Calculated properties

At the DD-RSH-CAM level, the V(Ag) defect in AgHg₂AlS₄ [I4̄2m] (remark: further charges may be stable) shows a (+/-) thermodynamic transition level above the valence band edge of 0.69 eV and a (+/-) thermodynamic transition level below the conduction band edge of 1.30 eV. At the r2SCAN level, Ta4VMo [P4/mmm] shows a Ta 5d contribution to N(E_F) in states per eV per Ta atom of 0.80, a V 3d contribution to N(E_F) in states per eV per V atom of 1.28 and a Mo 4d contribution to N(E_F) in states per eV per Mo atom of 0.75. At the r2SCAN level, CsCd(SCN)₃ [P2₁/c] shows an average volume of cesium atoms by Bader partitioning of 39.3 Å^3, an average volume of cadmium atoms by Bader partitioning of 16.1 Å^3, an average volume of carbon atoms by Bader partitioning of 11.5 Å^3, an average volume of nitrogen atoms by Bader partitioning of 20.0 Å^3 and an average volume of sulfur atoms by Bader partitioning of 30.9 Å^3. According to r2SCAN, Ca₆Mg₅Zn [Cmmm] has an occupation n_3d per Zn atom of 10 and a barycentre of the filled part of the Zn 3d band referenced to the Fermi energy of -7.02 eV. At the HISS level, MgNi₆Ge₆ [P6/mmm] shows a theoretical E_g of 0.00 eV. According to r2SCAN, CuGa₄Al [I4/mcm] has a shear modulus of 34.4 GPa, a Young's modulus of elasticity of 90.5 GPa, a Poisson coefficient of 0.31, a ρ of 6.23 g/cm³, a bulk modulus of 80.5 GPa and a universal anisotropy factor A_U of 0.34. According to r2SCAN+rVV10, C₁₂H₁₁N₃O₂ [P1̄] has an electron effective mass m_e* (8° off the b-axis) of 4.3 m₀, an effective electron mass at 23° to the [101] direction of 6.4 m₀ and an effective electron mass at 8° to the [101̄] direction of 23 m₀. According to Boltzmann equation in r2SCAN, with Ag's mass set to 63.5, AgZn₃InS₅ [P1] (temperature: 300, mass of: Ag, mass: 63.5) has a share of κ_lat due to interband phonon tunnelling at 300 K (r2SCAN, Boltzmann equation, mass substitution on one element) of 3.00 %, a r2SCAN BTE 4ph share of heat-carrying phonon scattering at T = 300 K with mass substitution on one element of 25.0 %, a phonon mean free path at 50% cumulative lattice thermal conductivity at 300 K (BTE, r2SCAN, one element's mass changed) of 211.7 nm, an a-axis lattice thermal conductivity κ_lat at 300 K with mass substitution on one element (r2SCAN, phonon BTE) of 6.54 W m-1 K-1, a κ_L along b at 300 K (r2SCAN, phonon BTE, modified mass for one element) of 5.69 W m-1 K-1 and a lattice thermal conductivity along the c axis at 300 K (BTE, r2SCAN, one element's mass modified) of 5.71 W m-1 K-1. At the r2SCAN+rVV10 level, C₁₈H₂₀N₄NiO₆ [P1̄] shows a K/G of 2.88, a longitudinal wave velocity of 4.58 km s⁻¹, a S-wave velocity V_S of 2.23 km s⁻¹, a Debye sound velocity v_D of 2.51 km s⁻¹, a T_Debye of 362 K and a lower limit of lattice thermal conductivity of 1.2 W m-1 K-1. At the HSE06 level, Li₂Pt(OH)₆ [P3̄] shows a theoretical bandgap in the monolayer limit of 4.98 eV. At the r2SCAN+rVV10 level, tetragonal zircon BiVO4 [I41/amd] shows a shear modulus of 37 GPa and a Young's modulus of elasticity of 102 GPa. At the HSE06 level, F 1s core electrons in rhombohedral YOF shows a binding energy with respect to the top of the valence band of 681.32 eV. At the r2SCAN level, Nd₂AuP₂O [C2/m] shows an occupation n_2p per O atom of 4.8 and a barycentre of the filled part of the O 2p band referenced to the Fermi energy of -4.58 eV. At the r2SCAN level, NbCoNiSi₂ [I4̄m2] shows a lowest Γ-point phonon frequency excluding acoustic modes (imaginary reported as negative) of 151.9 cm-1. According to r2SCAN+D3, a-Ge–As–Te–Se (22 at.% Ge, 38 at.% As, 11.6 at.% Te and 28.4 at.% Se) (remark: a learned potential made the glass) has an energy of formation (E_form) of -0.005 eV per atom. According to r2SCAN, C14 Laves phase TaCo₂ has a closest Co–Co contact distance of 2.34 Å and a distance between the nearest tantalum and cobalt atoms of 2.75 Å. According to r2SCAN+rVV10, PrNbO₄(110)/monoclinic BiVO₄(111̄) has an ideal work of separation (W_sep) of 2.10 J m-2, a shortest interatomic distance across the interface of 2.33 Å and an interface dipole potential step ΔV of -1.61 eV. At the r2SCAN level, Ba₂Cd(BO₃)₂ [C2/m] shows a K/G of 2.45, a longitudinal wave velocity of 4.94 km s⁻¹, a S-wave velocity V_S of 2.54 km s⁻¹, a Debye sound velocity v_D of 2.85 km s⁻¹, a T_Debye of 355 K and a lower limit of lattice thermal conductivity of 0.98 W m-1 K-1. According to r2SCAN, Sr₈In₂Ga [C2/m] has an elastic stiffness constant C11 of 33.2 GPa, an elastic stiffness constant C12 of 11.5 GPa, an elastic stiffness constant C13 of 9.9 GPa, an elastic stiffness constant C22 of 44.0 GPa, an elastic stiffness constant C23 of 13.3 GPa and an elastic stiffness constant C33 of 36.0 GPa. According to HSE06, AgTaO3 [C2/m] has a strong-absorption onset (α = 10 μm⁻¹) of 4.614 eV, a R(589 nm) of 13.68 %, a n at 589 nm of 2.174, an extinction coefficient at 589 nm of 0.000, a n at 193 nm of 2.300 and an extinction coefficient at 193 nm of 0.797. At the HSE06 level, interstitial H in BiInTe2 [R3m] (remark: The perfect crystal gains by a distortion that a defect or a carrier set off in another calculation, so it is probably unstable at 0 K, and these numbers are for the undistorted form) shows a (0/-) thermodynamic transition level above the valence band edge of 0.00 eV and a (0/-) thermodynamic transition level below the conduction band edge of 0.15 eV. According to rSCAN, Ag₂Au [Immm] has a volume per atom of 17.3 Å³ per atom. At the r2SCAN level, Sc₂CuGa₉ [P4/mmm] shows an optical dielectric constant (real part, 633 nm) of -24 and an absorptive part ε_2 of the complex permittivity for 633 nm light of 41. According to r2SCAN, Ru₂B₃ [P6₃/mmc] has a one-dimensional rms displacement of Ru atoms at 0 K of 0.028 Å and a one-dimensional rms displacement of B atoms at 0 K of 0.053 Å. According to r2SCAN, Tl2IrF6 [P-3m1] has a MFA critical temperature T_c of 6.9 K and a θ_CW of -6.1 K. According to HSE06, BaSe₂S [P4̄2₁m] (uniaxially strained by -3% along [100]) has a lowest Γ-point phonon frequency excluding acoustic modes (imaginary reported as negative) of 61.30 cm-1. At the r2SCAN+U level, Eu₃Cu₂Zn₂P₄ [P3̄m1] shows a θ_CW of 40 K. At the r2SCAN+U+rVV10 level, Cs₃Cr₂Cl₇ [I4/mmm] shows a volume per atom of 28.2 Å³ per atom. According to r2SCAN+rVV10, Bi₂CdS₄ [Fd3̄m] has a ρ of 5.87 g/cm³, a formation energy with respect to competing phases of 42 meV per atom and an energy of cohesion of 3.18 eV per atom. At the r2SCAN with HSE06 band edges level, the F(O) defect in CaAlO(BO₃) [Ccc2] (position 8d, fractional coordinates 0.03, 0.23, 0.02, growth limit with the lowest E_form for this defect) (remark: further charges may be stable) shows a midgap formation energy of 0.59 eV. At the r2SCAN+SOC level, Nb(PF₆)F₄ [P1̄] shows a valence-band spin splitting of 0.00 meV, a k-linear spin-splitting coefficient of the valence band of 0.00 eV Å, a spin splitting of the conduction band of 0.00 meV and a conduction-band spin-splitting constant α of 0.00 eV Å. At the HSE06 level, the P(Si) defect in BaSi₂O₂N₂ [Pbcn] shows a (+/0) thermodynamic transition level above the valence band edge of 4.40 eV and a (+/0) thermodynamic transition level below the conduction band edge of 0.03 eV.